DFT results

Calculations on cubic Laves phase NbCr2 (+2.4% uniaxial strain along [110]) with r2SCAN meta-GGA yield a crystal density of 7.865 g/cc, an average nearest-neighbor distance ⟨d_NN⟩ of 2.570 Å, a min. Cr–1NN distance of 2.435 Å, a longest Cr bond length in the first coordination shell of 2.503 Å and an average Poisson strain of -0.869 %. Measurements on unstrained NbCr2 (C15, Fd-3m) find a density of 7.7 g/cm³ (298 K).